DFT results

r²SCAN gives tetragonal intermetallic CoCuGa₂ in P4/mmm a unit cell volume (Z = 1) of 49.68 Å³. r2SCAN+rVV10 predicts that monoclinic cesium indium antimonide (CsInSb) in C2/m has a unit-cell volume (12 atoms) of 488.2 Å³. r²SCAN gives tetragonal potassium yttrium gold oxide (KY₂AuO₅) in P4/mbm a unit cell volume of 250.4 Å³ and a number of atoms in the cell of 18. r²SCAN predicts that monoclinic manganese copper phosphide (MnCuP₄) in P2/m has a unit cell volume of 82.51 Å³ and a number of formula units Z of 1. HISS gives HfN in P63/mmc a volume of the conventional unit cell (Z = 2) of 45.99 Å³. PET-OMat-S (machine-learned potential) predicts that W3Mo5N8 in P3m1 has a volume of the conventional unit cell (16 atoms) of 162.8 Å³. r²SCAN gives orthorhombic In₄BPAs₄ in Imm2 a unit-cell volume (20 atoms) of 489.9 Å³. PBE predicts that monoclinic Sn₂SSeTe₂ in C2/m has a unit cell volume of 728.0 Å³ and a number of formula units Z of 4. PBE predicts that LiLa4CoO8 in Cmmm has a unit-cell volume of 365.1 Å³ and a number of formula units Z of 2. rev-vdW-DF2 gives Si2CS2 in I-4m2 a volume of the conventional unit cell (Z = 2) of 164.1 Å³ and a volume per atom of 16.41 Å³. r2SCAN+rVV10 gives monoclinic strontium lanthanum selenide (SrLa₅Se₆) in C2/m a unit cell volume (24 atoms) of 680.2 Å³. PBEsol predicts that cubic intermetallic LiTiPdIn in F4̄3m has a volume of the unit cell of 248.5 Å³ and a number of atoms in the cell of 16. r²SCAN gives orthorhombic lithium palladium hydride (Li₂PdH₃) in Pmma a cell volume (24 atoms) of 194.4 Å³. PBE gives tetragonal NaInClI in P4/mmm a volume of the unit cell of 144.1 Å³ and a number of formula units Z of 1. PBE+U gives orthorhombic CrMnO₃F₂ in Cmcm a unit cell volume (28 atoms) of 371.8 Å³. r²SCAN predicts that rhombohedral calcium niobium fluoride (CaNbF₆) in R3̄m has a volume of the unit cell (hexagonal axes) of 452.9 Å³ and a number of formula units Z of 3.